Compound & Symmetry & Functional & Result \\
\hline
Mg$_6$STe$_3$Se$_2$ & C2/m & GGA-PBEsol & unit cell volume (24 atoms) 541.0 Å³ \\
Ti$_3$Ga$_2$Sn & Cmmm & r²SCAN & volume of the conventional unit cell (Z = 2) 200.5 Å³ \\
RhPTe & P2$_1$3 & r²SCAN & unit cell volume (12 atoms) 223.1 Å³; volume per atom 18.59 Å³ \\
Hg$_2$SnSe$_2$Te & I4/mmm & MACE-MPA-0 (machine-learned potential) & volume of the conventional unit cell (12 atoms) 326.4 Å³ \\
Mg2CdSnSe4 & Pmmm & r²SCAN & unit cell volume 184.9 Å³; number of atoms in the cell 8 \\
CaHo3Ni4B16 & P4/nmm & r²SCAN & conventional cell volume (Z = 2) 477.1 Å³; volume per atom 9.940 Å³ \\
Ti$_{47}$NiBeGe$_{47}$ & Pm & r²SCAN & cell volume (96 atoms) 1522 Å³; volume per atom 15.85 Å³ \\
CdS & P4$_2$/mnm & r²SCAN+D4 & conventional cell volume 210.7 Å³; number of formula units Z 4 \\
Cs$_2$W$_3$Mo$_3$Se$_3$S$_3$ & P$\bar{6}$ & r²SCAN+rVV10 & unit cell volume 343.3 Å³; number of formula units Z 1; volume per atom 24.52 Å³ \\
BaO$_2$ & I4$_1$/amd & DFT-LDA & conventional cell volume (Z = 4) 271.9 Å³; volume per atom 22.66 Å³ \\
Th$_2$SeS$_5$ & Pm & r²SCAN+D3(BJ) & unit cell volume 210.8 Å³; number of formula units Z 1; volume per atom 26.35 Å³ \\
CsMgP & P4/nmm & r²SCAN+rVV10 & cell volume (6 atoms) 170.2 Å³ \\
Zr4Ta4Se3S & I4mm & r²SCAN+D3(BJ) & cell volume 467.5 Å³; number of formula units Z 2 \\
ordered Sn$_{0.75}$Si$_{0.25}$ & R3m & GFN1-xTB (tight binding) & unit-cell volume (hexagonal axes, 12 atoms) 368.1 Å³; volume per atom 30.67 Å³ \\
Pb$_2$SnS$_3$ & Pmmn & MACE-MPA-0 (machine-learned potential) & cell volume (12 atoms) 321.0 Å³; volume per atom 26.75 Å³ \\
UAgGa & P6$_3$/mmc & r²SCAN & conventional cell volume 119.3 Å³; number of formula units Z 2; volume per atom 19.89 Å³ \\
CdScGaC$_2$ & P$\bar{4}$m2 & GGA-PBEsol & conventional cell volume 77.61 Å³; number of atoms in the cell 5 \\
Y2Cr2S5 & Pca21 & r²SCAN+rVV10 & conventional cell volume (36 atoms) 715.0 Å³; volume per atom 19.86 Å³ \\
CsKNb$_2$O$_6$ & R3m & optPBE-vdW & volume of the conventional unit cell (hexagonal axes, 30 atoms) 436.2 Å³; volume per atom 14.54 Å³ \\
In$_5$Te$_6$ & C2/m & r²SCAN+rVV10+SOC & conventional cell volume 670.3 Å³; number of formula units Z 2; volume per atom 30.47 Å³ \\
Zr$_3$Zn & Pm$\bar{3}$m & GGA-PBE & volume of the unit cell (4 atoms) 82.44 Å³ \\
CuAl$_{31}$Sn$_{16}$Te$_{16}$ & P2 & HSEsol & cell volume V (Z = 1) 1876 Å³; volume per atom 29.32 Å³ \\
A15 Nb$_3$Pt & - & GGA-PBEsol & conventional cell volume (8 atoms) 134.7 Å³; volume per atom 16.84 Å³ \\
ordered LaAs$_{0.5}$Sb$_{0.5}$ & P4/mmm & PET-MAD-S 1.6 (machine-learned potential) & cell volume V 128.7 Å³; number of atoms in the cell 4; volume per atom 32.18 Å³ \\